Simulation summary

monoclinic Cd2Sn3O8 (C2/m) by PBEsol -> Debye temperature from elastic constants 321.6 K
V5InC2 (Immm) by r2SCAN -> Debye temperature from elastic constants 567.6 K
monoclinic WMo3P6As2 (Cm) by r2SCAN -> Debye temperature from elastic constants 558.8 K
tetragonal MgAg2HfSe4 (I-4) by HSE06 -> Debye temperature from elastic constants 159.8 K